Q: What does GFN1-xTB (tight binding) give for Zr2S [P63/mmc, #194]?
A: The density of states within about 0.2 eV of the Fermi level is 3.947 states/eV per atom.

Task: estimate the MACE-MPA-0+D3(BJ) (machine-learned potential) result for AlPSe [P21/m, #11].
Answer: bulk modulus 26 GPa

Task: estimate the DFT (r2SCAN) result for Sr2Pt4Ga3As [P-4m2, #115].
Answer: calculated band gap 0.0 eV

Task: estimate the DFT (r2SCAN) result for Y3Pt2Ag [Cmmm, #65].
Answer: interband ε2 (3 eV) 5.3 and interband ε2 (5 eV) 11

Task: estimate the DFT-PBEsol result for K2PtSe2 [Cmc21, #36].
Answer: transverse speed of sound in a polycrystal 1.549 km/s and elastic Debye temperature 171.7 K

Task: estimate the hybrid DFT (HSE06) result for MnIrCoGe [F-43m, #216] (under an applied pressure of 9 GPa).
Answer: calculated band gap 0.0 eV

Q: What does r2SCAN+rVV10 with HSE06 band edges give for Ag(100) (Fm-3m) on a NaHoS2(10-14) (R-3m) substrate (remark: this method failed a lab check: a barrier's change between two metals on one substrate; 4f levels left out)?
A: The electron barrier is 0.743 eV and the hole barrier is 2.37 eV.

Q: What does DFT (r2SCAN) give for MnScN2 [P3m1, #156] (remark: the magnetic order is undecided)?
A: The magnetic moment is 0.0 μB per atom.